compound	space group	method	unit cell volume [Å³]	number of formula units Z
monoclinic Ni<sub>2</sub>InSb<sub>3</sub>	#4	r²SCAN+rVV10	247.9	2